DFT results

Within r2SCAN, SrHg2Sn2 (C2/m) is found to have a volume of the unit cell of 566.6 Å³ and a number of formula units Z of 4.